Simulation summary

formula, symmetry, system, theory, result
Na3LiRu2O6, C2/m, -, HSE06, theoretical least direct gap 2.16 eV
MnNi2In3, P4/mmm, at 3 GPa, PBEsol, lattice constant a 3.036 Å; lattice constant c 9.838 Å; density 9.462 g/cm³; mean distance to the nearest neighbour 2.683 Å; shortest distance from In to its first shell of neighbours 2.660 Å; longest distance from In to its first shell of neighbours 3.155 Å
Nd2AlGe6, C2/m, -, r²SCAN, field gradient Vzz (Al) -1.22 ×10²¹ V/m²; field gradient's asymmetry (Al) 0.80; quadrupole coupling size (Al) 4.33 MHz; highest NQR line (Al) 1.18 MHz
CuBSeS, P-4, -, r²SCAN, theoretical smallest direct gap 1.841 eV
Co6Al5Si, Cmmm, -, r²SCAN, shear modulus 129 GPa; Young's modulus 316 GPa; Poisson ratio 0.23; density 6.39 g/cm³; hydrostatic bulk modulus 193 GPa; universal anisotropy index 0.34
Fe-langasite Sr3Fe3TaSi2O14, -, -, HSE06, theoretical band gap 4.17 eV
Ni5Au, P4/mmm, -, r²SCAN, density 11.50 g/cm³; mean distance to the nearest neighbour 2.461 Å; lattice constant a 2.611 Å; lattice constant c 10.38 Å; mean distance from the Ni site to its 12 nearest neighbours 2.535 Å
C13H18BrNO2, P-1, -, r2SCAN+rVV10, quadrupole coupling size (Br) 555 MHz; highest NQR line (Br) 278 MHz